Calculated properties

Cr2FeAl (space group F-43m) | r2SCAN + spin-orbit coupling | orbital magnetic moment of iron with spins along the a axis 0.040 μ_B | orbital magnetic moment of aluminum with spins along the a axis -0.003 μ_B
ScTiAs2 (space group R-3m) | r2SCAN + spin-orbit coupling | anisotropy constant K -0.037 MJ/m³ | spin-only saturation magnetization μ₀M_s 0.06 T
(131) Nb6C5H surface (space group C2/m) | DFT-r2SCAN | workfunction 3.54 eV
GdAsS (space group Pnma) | DFT-r2SCAN | net magnetic moment μ 0.00 μB per atom
(110) SrMg2Y surface (space group P4/mmm), 8.4 Å film | optB88-vdW | computed band gap 0.00 eV
Ti2VSbN (space group Cmcm) | DFT-r2SCAN | computed band gap 0.00 eV
Mn7Pb (space group Fm-3m), on the lattice of Mn7Ge | DFT-r2SCAN | mean nearest-neighbour distance 2.779 Å | Pb-site bond length averaged over the 12 nearest neighbours 2.779 Å
TiFeAs (space group P-62m) | DFT-r2SCAN | largest sphere-integrated spin magnetic moment 2.19 μ_B
YZnSn (space group P63/mmc), La substituting for Y (next to 6 Zn), 1 in 12 | SevenNet-0 (machine-learned potential) | substitution energy -0.05 eV
MgGa2Te4 (space group P-42m) | r2SCAN+rVV10 | average on-site force constant of Mg 89 N/m | average on-site force constant of Ga 119 N/m | average on-site force constant of Te 104 N/m
Mg3Sc4Al (space group P4/mmm), (110) surface, 12.3 Å film | vdW-DF2 | near-Fermi-level density of states (DOS, window half-width ≈ 0.2 eV) 1.328 states/eV per atom
Mg2Ge2BiSb3 (space group C2) | DFT-r2SCAN | heat of formation -0.09 eV atom⁻¹
Ti6Be23 (space group Fm-3m) | DFT-r2SCAN | net magnetic moment μ 0.10 μB per atom
ZrPt2S2Te4 (space group P3m1), at 1 GPa | r2SCAN+rVV10 | cell parameter a 3.834 Å | unit-cell parameter c 16.65 Å | ρ_calc 8.275 g/cm³ | mean nearest-neighbour distance 2.663 Å | min. Te–1NN distance 2.643 Å | longest Te bond length in the first coordination shell 2.876 Å
Al21.2B9.6Si7.7O61.5 glass | r2SCAN with HSE06's shift (remark: a learned potential made the glass) | computed optical band gap (Tauc) 6.399 eV | index of refraction at 633 nm 1.572
CoIr (space group P4/mmm) | r2SCAN + spin-orbit coupling | orbital moment per Co atom (M ∥ c) 0.061 μ_B
NiIr2Pt (space group P4mm) | DFT-r2SCAN | density of states at the Fermi level with spin-orbit coupling 0.97 per eV per atom | cohesive energy per atom with spin-orbit coupling (SOC) 5.62 eV atom⁻¹
Sc5Te6 (space group C2/m) | r2SCAN+rVV10 (remark: metallic, and in good metals electrons carry most of the heat) | Pugh's ductility index (B/G) 1.53 | longitudinal acoustic velocity 4.35 km s⁻¹ | speed of sound (transverse waves) 2.57 km s⁻¹ | v_m 2.85 km s⁻¹ | θ_D 283 K | κ_min 0.59 W/mK
MnVO3 (space group P-1) | r2SCAN+U | pressure derivative of the band gap -11.6 meV/GPa | computed band gap volume deformation potential 1.90 eV | computed direct band gap deformation potential ∂E_g,dir/∂ln V 2.03 eV | volume scaling exponent of the magnetic moment 0.19 | bulk modulus B 163 GPa
Hf2Te(100)/Cu(100), fit 3 | r2SCAN+rVV10 | ideal work of separation 2.31 J/m² | closest atomic contact across the interface 2.56 Å | Φ(Hf2Te) − Φ(Cu) -0.590 eV
aluminum nitride (AlN), S_N–N_i complex | DFT-r2SCAN (remark: the host may rearrange around S_N–N_i(+2)) | E_bind (positive = bound) for S_N• + N_i• ⇌ (S_N–N_i)•• -1.37 eV
Sc5Co4Sb (space group P4/mmm), spins alternating (110) planes | PBEsol+SOC (remark: doubtful) | net magnetic moment μ 0.00 μB per atom
Ni3(PO4)(P2O7) (space group P2_1/c) | r2SCAN+U | ρ_calc 3.78 g/cm³ | formation energy with respect to competing phases 69 meV atom⁻¹
CaBi2O5 (space group Cmcm) | r2SCAN + spin-orbit coupling (remark: The undoped crystal's own electrons and holes change the coefficient by 10 μV/K or more up to 10²¹ per cm³ at 300 K, up to 10²¹ at 600 K and up to 10²¹ at 900 K, and the second set's often at heavier doping and lower temperature too. Those values, of which some even have their sign reversed, hang on the overlap, and on giving electrons and holes the same relaxation time. r2SCAN can close a real gap. HSE06 gives these bands no gap) | intrinsic Seebeck coefficient along the c axis at 600 K -8 μV K⁻¹ | intrinsic Seebeck coefficient along the c axis at 900 K -12 μV K⁻¹
LiCdIrH6 (space group F-43m) | DFT-r2SCAN | frequency of the lowest Γ-point optical mode (negative values denote imaginary frequencies) -247.5 cm⁻¹
Mg4SnSe2Te3 (space group R3m), -2% biaxial strain in the (0001) plane | DFT-r2SCAN | V/N 24.6 Å^3/atom
zirconium orthosilicate (ZrSiO4) (space group I4_1/amd), +3% biaxial strain in the (110) plane | SevenNet-l3i5 (machine-learned potential) | strain energy E_s 17.92 meV atom⁻¹ | avg. in-plane stress (+ = tension) 8.397 GPa
Fr2WF6 (space group I4/mmm) | DFT-HSE06 | computed band gap 2.13 eV
V2Ga3Al4 (space group C2/m) | DFT-r2SCAN | mean interband ε″ (800–2500 nm) 24
(100) Ta4Nb5 surface (space group I4/mmm), 19.7 Å film | DFT-HSE06 | near-Fermi-level density of states (DOS, window half-width ≈ 0.2 eV) 0.846 states/eV per atom
tetragonal zircon bismuth orthovanadate, -1.6% biaxial strain in the (001) plane | revTPSS | strain energy E_s 5.294 meV atom⁻¹ | avg. in-plane stress (+ = tension) -3.420 GPa
Lu2Co(SO4)2(TeO3)2 (space group P-1) | r2SCAN+U | rms displacement u_rms of Te along [100] at T = 298 K 0.076 Å | root mean square displacement (RMSD) of Te along the crystallographic b axis at 298 K 0.096 Å | rms displacement of Te along c at 298 K 0.086 Å | rms displacement u_rms of S along [100] at T = 298 K 0.084 Å | root mean square displacement (RMSD) of S along the crystallographic b axis at 298 K 0.087 Å | rms displacement of S along c at 298 K 0.084 Å